Simulation summary

Crystal & Case & Functional & Binding energy of the two layers [J/m²] \\
\hline
TaNbCSe2 & sheet, bilayer, parallel stacking, Se over Nb & r2SCAN+D3(BJ) & 0.507 \\